Computed values

* TiIr [P4/mmm, #123]: r²SCAN unit cell volume 29.74 Å³, number of formula units Z 1